1. VCo (space group Cmmm): PBEsol conventional cell volume (Z = 2) 45.04 Å³, volume per atom 11.26 Å³
2. ordered K0.5Na0.5Li2AgI4 (space group No. 8): HSE06 conventional cell volume (32 atoms) 1212 Å³, volume per atom 37.88 Å³
3. NbTiGe2 (space group No. 10): optB88-vdW conventional cell volume (4 atoms) 67.52 Å³
4. Sc3In3Sb2Se4 (space group No. 2): PBEsol conventional cell volume 300.7 Å³, number of atoms in the cell 12
5. Ta2NbN3 (space group No. 174): PBEsol conventional cell volume (Z = 1) 67.48 Å³
6. Lu2Pt (space group No. 62): PET-OMat-S (machine-learned potential) conventional cell volume 281.2 Å³, number of formula units Z 4, volume per atom 23.43 Å³
7. ZnAl2SnAs4 (space group I-42m): LDA conventional cell volume 372.1 Å³, number of formula units Z 2
8. Pb3Sn2S5 (space group R-3m): HISS conventional cell volume (hexagonal axes) 767.6 Å³, number of atoms in the cell 30
9. Rb2NaAsBr2Cl4 (space group No. 139): r2SCAN+rVV10 conventional cell volume 578.7 Å³, number of atoms in the cell 20
10. UNiGa5 (space group No. 123): r2SCAN (remark: not the ground state; doubtful) conventional cell volume (7 atoms) 121.8 Å³
11. Na2Cr2O7 (space group No. 12): PBEsol conventional cell volume 326.8 Å³, number of atoms in the cell 22, volume per atom 14.86 Å³
12. K3AcO3 (space group No. 221): r2SCAN conventional cell volume (7 atoms) 147.1 Å³
13. K6B2AsP3 (space group P1): PBEsol conventional cell volume (12 atoms) 343.4 Å³
14. Hf2Pd3Zn (space group No. 99): r2SCAN conventional cell volume (Z = 1) 100.6 Å³
15. Bi3O3(OH)Cl2 (space group P1): r2SCAN conventional cell volume (10 atoms) 193.4 Å³
16. zinc-blende CdSe (space group F-43m): PET-MAD-S 1.6 (machine-learned potential) conventional cell volume 230.9 Å³, number of formula units Z 4